Simulation summary

| Formula | Symmetry | Theory | Remark | B/G | Longitudinal sound velocity v<sub>L</sub> [km s⁻¹] | Transverse sound velocity [km s⁻¹] | Average acoustic velocity [km s⁻¹] | Debye temperature [K] | Glass limit of κ<sub>lat</sub> [W/(m·K)] |
|---|---|---|---|---|---|---|---|---|---|
| Ba3Zn2 | P4/mmm | r2SCAN | metallic, and in good metals electrons carry most of the heat | 1.40 | 2.67 | 1.62 | 1.79 | 156 | 0.28 |
| SrMgAu<sub>2</sub>In | I-4m2 | r2SCAN | metallic, and in good metals electrons carry most of the heat | 3.43 | 3.21 | 1.47 | 1.66 | 171 | 0.41 |
| SrLa<sub>2</sub>Cu<sub>6</sub> | P6/mmm | r2SCAN | metallic, and in good metals electrons carry most of the heat | 3.92 | 3.62 | 1.58 | 1.78 | 192 | 0.49 |
| ordered Ba<sub>0.5</sub>Sr<sub>2.5</sub>Au<sub>2</sub> | C2/m | r2SCAN | metallic, and in good metals electrons carry most of the heat | 2.71 | 2.52 | 1.26 | 1.41 | 129 | 0.27 |
| Nb<sub>3</sub>WMo | C2/m | r2SCAN | metallic, and in good metals electrons carry most of the heat | 3.35 | 5.29 | 2.45 | 2.76 | 319 | 0.86 |
| ZrCl4 | P2/c | r2SCAN+rVV10 | - | 1.67 | 2.89 | 1.67 | 1.85 | 183 | 0.38 |
| Sr3NiInO6 | C2/c | r2SCAN+U | - | 1.89 | 5.85 | 3.26 | 3.63 | 453 | 1.2 |
| Ba<sub>8</sub>AgO<sub>2</sub> | C2/c | r2SCAN+rVV10 | metallic, and in good metals electrons carry most of the heat | 2.26 | 2.08 | 1.10 | 1.23 | 99 | 0.17 |
| YbBiCl<sub>6</sub> | C2 | r2SCAN+rVV10 | - | 2.11 | 2.19 | 1.18 | 1.32 | 127 | 0.26 |
| Bi<sub>3</sub>ScCr<sub>2</sub>O<sub>12</sub> | C2/c | r2SCAN | - | 2.04 | 4.24 | 2.31 | 2.57 | 320 | 0.86 |
| SrIr2SnSb | P4/nmm | r2SCAN | metallic, and in good metals electrons carry most of the heat | 2.95 | 4.03 | 1.95 | 2.19 | 233 | 0.56 |
| BaCuCrTe<sub>3</sub> | P2<sub>1</sub>/m | r2SCAN+rVV10 | - | 1.84 | 3.40 | 1.91 | 2.12 | 208 | 0.43 |